Calculated properties

Within DFT (r2SCAN), TiNiAl2 [P4/mmm, No. 123] is found to have a spectral extent of optical hyperbolicity of 0.00 eV and an interband ε2 averaged over 800–2500 nm of 41.